Computed values

HSE06 gives tetragonal F$_{2}$HfO$_{3}$Sr$_{2}$ in P4/nmm, #129 a theoretical E$_{gap}$ of 5.22 eV.